First-principles data

hexagonal disodium peroxide (Na₂O₂) (space group P6̄2m, hexagonal)
functional: r2SCAN
unit cell volume: 145.4 Å³
number of atoms in the cell: 12

P4S6 (space group P21/m)
functional: r2SCAN+rVV10
unit cell volume: 469.8 Å³
number of formula units Z: 2